Calculated properties

| Crystal | Space group | Method | Remark | Result |
|---|---|---|---|---|
| InRuO₃ | #159 | r2SCAN+rVV10 | - | ρ 7.58 g/cm^3; decomposition energy ΔE_d (compound minus competing phases) 149 meV per atom; cohesion energy 4.94 eV per atom; electronic DOS g(E_F) 0.06 per eV per atom |
| KNa₄Cl₅ | #166 | r2SCAN+rVV10 | - | ρ 2.21 g/cm^3; decomposition energy ΔE_d (compound minus competing phases) 11 meV per atom; cohesion energy 3.37 eV per atom |
| amorphous Co74Fe15Hf11 | - | r2SCAN meta-GGA | a learned potential made the glass | mass density 9.78 g/cm^3 |
| Ti4MoCu3 | P4/mmm | r2SCAN meta-GGA | - | ρ 6.72 g/cm^3 |